Computed values

Task: estimate the Stillinger-Weber (force field) result for ordered Cd0.4Hg0.6Se (R3m, no. 160).
Answer: volume of the unit cell (hexagonal axes, 30 atoms) 838.8 Å³